Calculated properties

The (100) surface of disilicon dinitride oxide (Si2ON2) (No. 60) was studied in r2SCAN (remark: perhaps lowered by a distortion), where its E_surf equals 2.36 J/m^2.